At the r²SCAN level, ErNpO₆Sr (P-31c) shows an E(VB) − E(VB−1) of 0.01 eV.